DFT results

Calculations on monoclinic C6H14Mo2N2O8S4Zn (P21) with r2SCAN+rVV10 yield an occupation n_3p per S atom of 4.5 and a sulfur 3p band centre (filled states only, valence band top at zero) of -1.90 eV.
Calculations on orthorhombic AuCu2Pt3 (Fddd) with r2SCAN meta-GGA yield an occupation n_5d per Pt atom of 9.1, a band center ε_5d − EF of occupied Pt states of -3.29 eV, an occupation n_3d per Cu atom of 9.8, a band center ε_3d − EF of occupied Cu states of -2.29 eV, an occupation n_5d per Au atom of 9.7 and a band center ε_5d − EF of occupied Au states of -4.55 eV.
With r2SCAN+rVV10, we obtain for triclinic C11H8IN3O (P-1) an occupation n_2p per N atom of 3.4, a nitrogen 2p band centre (filled states only, valence band top at zero) of -4.89 eV, an occupation n_5p per I atom of 4.9 and an iodine 5p band centre (filled states only, valence band top at zero) of -1.82 eV.
With r2SCAN meta-GGA, we obtain for PaCoGeH (P-6m2) an occupation n_6d per Pa atom of 3.1, a band center ε_6d − EF of occupied Pa states of -3.57 eV, an occupation n_5f per Pa atom of 1.7, a band center ε_5f − EF of occupied Pa states of -1.30 eV, an occupation n_3d per Co atom of 7.8 and a band center ε_3d − EF of occupied Co states of -2.05 eV.
Calculations on rhombohedral AgAu2Mg4Pd (R-3m) with r2SCAN meta-GGA yield an occupation n_4d per Pd atom of 9.7, a band center ε_4d − EF of occupied Pd states of -2.98 eV, an occupation n_4d per Ag atom of 9.9, a band center ε_4d − EF of occupied Ag states of -5.41 eV, an occupation n_5d per Au atom of 9.8 and a band center ε_5d − EF of occupied Au states of -5.13 eV.
Calculations on tetragonal Fe4Ni15Sn (P4/mmm) with r2SCAN meta-GGA yield an occupation n_5p per Sn atom of 3.1 and a band center ε_5p − EF of occupied Sn states of -4.78 eV.
Calculations on monoclinic Ni3S4Si (C2) with r2SCAN meta-GGA yield an occupation n_3d per Ni atom of 8.7, a band center ε_3d − EF of occupied Ni states of -2.16 eV, an occupation n_3p per Si atom of 2.2, an occupation n_3p per S atom of 4.7 and a band center ε_3p − EF of occupied S states of -4.92 eV.
Calculations on cubic Br6CeCs2K (Fm-3m) with r2SCAN+U yield an occupation n_5p per Cs atom of 6.0, a cesium 5p band centre (filled states only, valence band top at zero) of -8.48 eV, an occupation n_3p per K atom of 6.0, a potassium 3p band centre (filled states only, valence band top at zero) of -13.00 eV, an occupation n_5d per Ce atom of 1.7 and an occupation n_4f per Ce atom of 1.2.
Calculations on ZrGaGe (Cmcm) with r2SCAN meta-GGA yield an occupation n_4s per Ge atom of 1.4, a band center ε_4s − EF of occupied Ge states of -8.67 eV, an occupation n_4p per Ge atom of 2.7 and a band center ε_4p − EF of occupied Ge states of -3.17 eV.
With r2SCAN meta-GGA, we obtain for Ti6Ga2N (P4/mmm) an occupation n_2p per N atom of 4.2 and a band center ε_2p − EF of occupied N states of -5.59 eV.
With r2SCAN+U+rVV10, we obtain for monoclinic Br4MnNaRb (P21/m) an occupation n_4p per Rb atom of 6.0, a rubidium 4p band centre (filled states only, valence band top at zero) of -9.70 eV, an occupation n_3d per Mn atom of 5.2, a manganese 3d band centre (filled states only, valence band top at zero) of -2.97 eV, an occupation n_4p per Br atom of 5.7 and a bromine 4p band centre (filled states only, valence band top at zero) of -1.67 eV.
With r2SCAN+U, we obtain for triclinic Ni9O10 (P-1) an occupation n_3d per Ni atom of 8.2, a nickel 3d band centre (filled states only, valence band top at zero) of -2.91 eV, an occupation n_2p per O atom of 5.2 and an oxygen 2p band centre (filled states only, valence band top at zero) of -3.43 eV.
With r2SCAN meta-GGA, we obtain for hexagonal FeNa6S4 (P63mc) an occupation n_3d per Fe atom of 6.4, an iron 3d band centre (filled states only, valence band top at zero) of -3.30 eV, an occupation n_3p per S atom of 5.3 and a sulfur 3p band centre (filled states only, valence band top at zero) of -3.19 eV.
With r2SCAN meta-GGA, we obtain for monoclinic Na5P4SrTa (Cc) an occupation n_5d per Ta atom of 3.9, an occupation n_3p per P atom of 4.4 and a phosphorus 3p band centre (filled states only, valence band top at zero) of -1.38 eV.
Calculations on θ-aluminium trifluoride with r2SCAN meta-GGA yield an occupation n_3p per Al atom of 0.5, an aluminum 3p band centre (filled states only, valence band top at zero) of -3.77 eV, an occupation n_2p per F atom of 5.7 and a fluorine 2p band centre (filled states only, valence band top at zero) of -2.19 eV.
With r2SCAN meta-GGA, we obtain for tetragonal Mg3Pt12Sn (P4/mmm) an occupation n_5d per Pt atom of 9.1, a band center ε_5d − EF of occupied Pt states of -3.31 eV, an occupation n_5s per Sn atom of 1.5, a band center ε_5s − EF of occupied Sn states of -7.78 eV, an occupation n_5p per Sn atom of 2.5 and a band center ε_5p − EF of occupied Sn states of -5.22 eV.
With r2SCAN meta-GGA, we obtain for orthorhombic Ga5Pt2Sr (Immm) an occupation n_5d per Pt atom of 9.0, a band center ε_5d − EF of occupied Pt states of -4.03 eV, an occupation n_4s per Ga atom of 1.1, a band center ε_4s − EF of occupied Ga states of -6.57 eV, an occupation n_4p per Ga atom of 2.2 and a band center ε_4p − EF of occupied Ga states of -3.74 eV.
Calculations on trigonal Br3Cl4CsMo3 (P-31c) with r2SCAN+U+rVV10 yield an occupation n_3p per Cl atom of 5.2 and a chlorine 3p band centre (filled states only, valence band top at zero) of -4.08 eV.
With r2SCAN+rVV10, we obtain for monoclinic MnPuRbSe3 (P21/m) an occupation n_4p per Rb atom of 6.0, a rubidium 4p band centre (filled states only, valence band top at zero) of -11.33 eV, an occupation n_3d per Mn atom of 5.4, a manganese 3d band centre (filled states only, valence band top at zero) of -3.38 eV, an occupation n_6d per Pu atom of 2.1 and an occupation n_5f per Pu atom of 5.3.
Calculations on γ-Al4Cu9 with r2SCAN meta-GGA yield an occupation n_3d per Cu atom of 9.7, a band center ε_3d − EF of occupied Cu states of -3.60 eV, an occupation n_3p per Al atom of 2.7 and a band center ε_3p − EF of occupied Al states of -4.02 eV.
With r2SCAN meta-GGA, we obtain for orthorhombic AgPdPtSc (Pmmm) an occupation n_4d per Ag atom of 9.7 and a band center ε_4d − EF of occupied Ag states of -5.68 eV.
Calculations on monoclinic Ba6NP2S (P21/c) with r2SCAN+rVV10 yield an occupation n_3p per S atom of 5.3 and a band center ε_3p − EF of occupied S states of -3.69 eV.
With r2SCAN meta-GGA, we obtain for Ba2MgPd3Sn4 (P-4m2) an occupation n_5p per Ba atom of 6.0, a band center ε_5p − EF of occupied Ba states of -13.39 eV, an occupation n_4d per Pd atom of 9.4, a band center ε_4d − EF of occupied Pd states of -2.98 eV, an occupation n_5s per Sn atom of 1.6 and a band center ε_5s − EF of occupied Sn states of -7.20 eV.
With r2SCAN+U, we obtain for cubic Br6Rb2U (Fm-3m) an occupation n_4p per Rb atom of 6.0, a rubidium 4p band centre (filled states only, valence band top at zero) of -10.40 eV, an occupation n_6d per U atom of 2.3, an occupation n_5f per U atom of 2.8, a uranium 5f band centre (filled states only, valence band top at zero) of -0.76 eV and an occupation n_4p per Br atom of 5.4.
With r2SCAN meta-GGA, we obtain for monoclinic Cu5Ga2S7 (C2) an occupation n_3d per Cu atom of 9.6, a band center ε_3d − EF of occupied Cu states of -2.31 eV, an occupation n_4s per Ga atom of 1.0, a band center ε_4s − EF of occupied Ga states of -8.23 eV, an occupation n_4p per Ga atom of 1.7 and an occupation n_3p per S atom of 4.8.
Calculations on tetragonal Fe2GaTi (P4/mmm) with r2SCAN meta-GGA yield an occupation n_4p per Ga atom of 2.8 and a band center ε_4p − EF of occupied Ga states of -3.36 eV.
With r2SCAN+rVV10, we obtain for tetragonal CsK2Po4Ta (I-42m) an occupation n_6p per Po atom of 4.7 and a polonium 6p band centre (filled states only, valence band top at zero) of -1.52 eV.
With r2SCAN meta-GGA, we obtain for orthorhombic Ge3Ir2Lu3 (Cmcm) an occupation n_5d per Lu atom of 2.1, a band center ε_5d − EF of occupied Lu states of -3.00 eV, an occupation n_4f per Lu atom of 14, a band center ε_4f − EF of occupied Lu states of -4.91 eV, an occupation n_5d per Ir atom of 8.1 and a band center ε_5d − EF of occupied Ir states of -2.95 eV.
With r2SCAN+rVV10, we obtain for monoclinic C3H11Br3InNSi (P21/c) an occupation n_2p per N atom of 4.3, a nitrogen 2p band centre (filled states only, valence band top at zero) of -4.83 eV, an occupation n_1s per H atom of 0.7, a hydrogen 1s band centre (filled states only, valence band top at zero) of -5.27 eV, an occupation n_5s per In atom of 0.9 and an indium 5s band centre (filled states only, valence band top at zero) of -5.59 eV.
Calculations on orthorhombic HfNiPu2S5 (Cmc21) with r2SCAN meta-GGA yield an occupation n_3d per Ni atom of 8.8, a band center ε_3d − EF of occupied Ni states of -1.91 eV, an occupation n_6d per Pu atom of 2.1, an occupation n_5f per Pu atom of 5.4, a band center ε_5f − EF of occupied Pu states of -1.06 eV and an occupation n_5d per Hf atom of 2.8.
With r2SCAN meta-GGA, we obtain for hexagonal Al3Cu10 (P63/m) an occupation n_3d per Cu atom of 9.7, a band center ε_3d − EF of occupied Cu states of -3.50 eV, an occupation n_3p per Al atom of 2.8 and a band center ε_3p − EF of occupied Al states of -4.05 eV.
With r2SCAN meta-GGA, we obtain for tetragonal C2CoFeLa (I-4m2) an occupation n_5d per La atom of 2.0, an occupation n_4f per La atom of 0.2, a band center ε_4f − EF of occupied La states of -1.96 eV, an occupation n_3d per Fe atom of 6.8, a band center ε_3d − EF of occupied Fe states of -2.48 eV and an occupation n_3d per Co atom of 7.7.